Formula	Space group	Functional	Result
tetragonal RhRu₄Ta₅	P4/mmm	r2SCAN	volume of the conventional unit cell 157.9 Å³; number of atoms in the cell 10
orthorhombic AuPdPtZr	Pmmm	MACE-MPA-0 (machine-learned potential)	volume of the conventional unit cell (Z = 1) 68.54 Å³